crystal & space group & method & remark & result \\
\hline
PdNi₃Ge₂ & No. 99 & PBEsol & - & unit cell volume 76.22 Å³; number of atoms in the cell 6 \\
MgGaAlS₃Se & No. 1 & HSE06 & - & conventional cell volume (Z = 1) 161.3 Å³ \\
Ca₂PtO₄ & No. 189 & r2SCAN & - & unit-cell volume (21 atoms) 255.2 Å³; volume per atom 12.15 Å³ \\
LuIn₂Ge & No. 123 & PET-MAD-S 1.6 (machine-learned potential) & - & unit-cell volume 87.52 Å³; number of atoms in the cell 4; volume per atom 21.88 Å³ \\
manganese mononitride & No. 87 & MACE-MPA-0 (machine-learned potential) & - & cell volume (16 atoms) 175.9 Å³ \\
Rb₂MnBr₄ & No. 139 & r2SCAN+U & - & cell volume 489.7 Å³; number of formula units Z 2 \\
Hf₃ZrS₅Te₃ & No. 156 & BEEF-vdW & - & cell volume V 330.1 Å³; number of formula units Z 1 \\
Zr₂CO & No. 123 & PBEsol & - & unit-cell volume (Z = 1) 48.75 Å³ \\
Cs₂LiScI₆ & No. 164 & r2SCAN+rVV10 & - & cell volume 396.9 Å³; number of atoms in the cell 10 \\
cadmium metastannate & No. 160 & r2SCAN & - & cell volume V (hexagonal axes, 15 atoms) 201.7 Å³; volume per atom 13.45 Å³ \\
RbAg₂MnCl₈ & No. 2 & r2SCAN+U+rVV10 & - & unit cell volume (Z = 1) 318.2 Å³ \\
K3SnIrCl8 & Pmn21 & r2SCAN+rVV10 & - & cell volume 686.9 Å³; number of atoms in the cell 26; volume per atom 26.42 Å³ \\
MgY2GeO6 & P4/mmm & MACE-MPA-0 (machine-learned potential) & - & cell volume 111.4 Å³; number of formula units Z 1 \\
1T-NbS2 & P-3m1 & r2SCAN+D3(BJ) & - & volume of the unit cell 57.52 Å³; number of atoms in the cell 3; volume per atom 19.17 Å³ \\
FeC₂N₂S₂ & No. 2 & r2SCAN+rVV10 & doubtful & conventional cell volume (7 atoms) 114.8 Å³ \\
Sn₅Si & No. 10 & r2SCAN & - & volume of the conventional unit cell (72 atoms) 2352 Å³ \\
B2 YIr & No. 221 & SCAN & - & unit-cell volume 39.20 Å³; number of formula units Z 1 \\
Mg₂Ni₂Si & No. 71 & r2SCAN & - & cell volume V 145.9 Å³; number of formula units Z 2; volume per atom 14.59 Å³ \\
SrMgLa2 & Fm-3m & BLYP & - & volume of the unit cell (16 atoms) 607.3 Å³; volume per atom 37.96 Å³ \\
Hf₄Pd & No. 139 & PBEsol & - & cell volume (Z = 2) 199.5 Å³ \\
Ta₈Al₂SiGe & No. 89 & HSE06 & - & unit cell volume 199.9 Å³; number of atoms in the cell 12; volume per atom 16.66 Å³ \\
CaSnSeO₆ & No. 149 & r2SCAN & - & conventional cell volume 113.5 Å³; number of atoms in the cell 9 \\
yttrium fluoroselenide & No. 187 & r2SCAN+D3(BJ) & - & unit cell volume 54.10 Å³; number of formula units Z 1 \\
GeTiO₃ & No. 148 & rev-vdW-DF2 & - & unit cell volume (hexagonal axes) 424.4 Å³; number of formula units Z 6 \\